EuHg2 (P6/mmm)
functional: r2SCAN
total magnetic moment per atom: 0.00 μB/atom

NbV₄Mo₃ (Pmmm, #47)
functional: r2SCAN
mean atoms-in-molecules (AIM) charge on Nb: 0.03 e
mean atoms-in-molecules (AIM) charge on V: 0.53 e
mean atoms-in-molecules (AIM) charge on Mo: -0.72 e

Mg₃RhAu₂ (P4/mmm, #123)
functional: r2SCAN
enthalpy of formation: -0.58 eV/atom

K₃TlNp₂S₆ (C2/m, #12)
functional: r2SCAN+rVV10 shifted to the HSE06 gap
calculated absorption onset energy minus bandgap: 0.22 eV
direct absorption edge (α = 10 μm⁻¹): 3.01 eV
α_dir(589 nm): 5.4 per μm
ideal solar cell efficiency η (thickness L = 0.5 μm, direct absorption): 25.3 %

Cs₂KMoBrF₅ (I4mm, #107)
functional: r2SCAN
lowest zone-center optical phonon frequency (negative if imaginary): 47.32 1/cm

NiCuIn₄ (I4/mcm, #140)
functional: r2SCAN
plasma frequency: 6.34 eV
root-mean-square Fermi velocity: 9.26 ×10⁵ m/s
electrical resistivity times electron MFP: 11.7 ×10⁻¹⁶ Ω m²
minimum unscreened plasma frequency: 6.23 eV
ω_p,max: 6.56 eV
electrical resistivity times electron mean free path (ρ·λ) for transport along the best axis: 11.1 ×10⁻¹⁶ Ω m²

ZnIn₂O₄ (Cmcm, #63)
functional: HSE06
calculated band gap: 2.30 eV

Li2Hg2IrO6 (C2/m)
functional: HSE06
calculated minimum direct band gap: 1.43 eV

Y5V2O12 (C2/m)
functional: HSE06
calculated band gap: 1.70 eV

Sr₂MgAg₄Sn₃ (P-4m2, #115)
functional: r2SCAN
incompressibility: 55 GPa

Mg₅ZrTa₂N₈ (C2/m, #12)
functional: r2SCAN
rigidity modulus: 145 GPa
elastic modulus: 350 GPa

Rb₂ZnSnTe₄ (I-42m, #121)
functional: phonons at Γ and the response to a field (r2SCAN+rVV10)
ε_static as supplied to AMSET: 9.9
effective polar optical phonon energy: 16 meV

Sb₄AlN₅ (R3m, #160), at the lattice parameters of In₄AlN₅
functional: PET-OMAD-S (machine-learned potential)
remark: without LO-TO splitting
highest Γ-point phonon frequency: 636 1/cm

Y₆GaP₂Se₃ (C2/m, #12)
functional: r2SCAN
reflectance dip wavelength: 540 nm
dip reflectance: 24 %

CrSnAsO6 (P42nm)
functional: r2SCAN+U
electron mass m* in the basal (ab) plane: 0.38 m_e
electron effective mass along c: 0.37 m_e

RbLi₂SbBr₆ (R-3, #148)
functional: HSE06
calculated min. direct gap: 3.742 eV

amorphous Ga₂O₃/ML MoTe₂ interface
functional: dielectric-dependent PBE0
remark: a learned potential made the glass; this method failed its lab check
calculated insulator bandgap E_g: 4.686 eV

CrOF (Pmmn)
functional: r2SCAN + SOC
magneto-crystalline anisotropy energy density K_MCA: 0.23 MJ/m³
E_MCA: 0.046 meV per magnetic atom

MgFe₄(PO₄)₄ (P-1, #2)
functional: r2SCAN+U
paramagnetic Curie temperature θ_p: -78 K

AlHf₄N₃ (P6₃/mmc, #194)
functional: r2SCAN
(ρλ)_max (worst transport axis): 27.2 ×10⁻¹⁶ Ω m²

YMg₂Au₄Sn (R-3m, #166)
functional: r2SCAN
average interband ε₂ between 800 and 2500 nm: 41

C₅H₁₄N₂O₇Se₂V (P2₁, #4)
functional: r2SCAN+rVV10
calculated density: 2.40 g cm⁻³

AuAg3 (I4/mmm)
functional: r2SCAN
phonon-limited basal-plane resistivity at room temperature: 2.593 μΩ-cm
phonon-limited resistivity along the c axis at room temperature: 2.427 μΩ-cm
λ: 0.162
electron mean free path at room temperature: 38.54 nm

LaMn₃AlN₄ (I4₁/a, #88)
functional: r2SCAN
total magnetic moment per atom: 0.00 μB/atom

AgAl₇ (Cmmm, #65)
functional: HSE12
remark: doubtful
average DOS within approximately ±0.2 eV of the Fermi level: 0.266 states/eV per atom

R-3m Ba₃V₂O₈(0001)/P-3m1 MgAl₂C₂(0001) interface
functional: r2SCAN+rVV10
ideal work of separation (W_sep): 0.445 J m⁻²
shortest film–substrate distance: 2.04 Å
potential step due to the interface dipole: -3.34 eV

Cd₂OSe(100) surface (Pnma, #62), t_film = 6.0 Å
functional: PBEsol+D3
surface ionization potential (IP): 5.09 eV

Mn2FeC (P21/c)
functional: r2SCAN
plasma frequency: 2.17 eV
root-mean-square Fermi velocity: 2.00 ×10⁵ m/s
electrical resistivity times electron MFP: 22.9 ×10⁻¹⁶ Ω m²
minimum unscreened plasma frequency: 1.88 eV
ω_p,max: 2.47 eV
electrical resistivity times electron mean free path (ρ·λ) for transport along the best axis: 17.9 ×10⁻¹⁶ Ω m²

NaAgUSe₃ (Cmcm, #63)
functional: HSE06
calculated band gap: 2.16 eV

Cmc2₁ Ag₂GeS₃(100)/R-3m Cs₂O(0001) interface
functional: r2SCAN+rVV10
ideal work of separation (W_sep): 0.39 J m⁻²
shortest film–substrate distance: 3.47 Å
potential step due to the interface dipole: 2.76 eV

PbB₄O₇ (Pmn2₁, #31), at 300 kelvin
functional: r2SCAN
a-axis κ_ph within one 100 nm crystallite: 4.9 W m-1 K-1
κ_L along b in a single 100 nm grain: 7.9 W m-1 K-1
lattice thermal conductivity along the c axis within a single 100 nm grain: 7.2 W m-1 K-1

sulvanite-type Cu₃VTe₄ (P-43m, #215), F on the Te site (F_Te), in the growth regime where the defect forms most readily
functional: r2SCAN+rVV10 with HSE06 band edges
formation energy ΔE_f with the Fermi level at the center of the bandgap: 2.25 eV